We ran r²SCAN+rVV10 on C4H9Br2NO2Pb2 (P-1, No. 2) and found that its electron effective mass is 1.40 m₀.
We ran r²SCAN+rVV10 on P63/mmc Tm(10-11) on Pnma Sr2Sn(001) (remark: this method failed a lab check: work of separation) and found that its work of separation is 1.36 J/m2.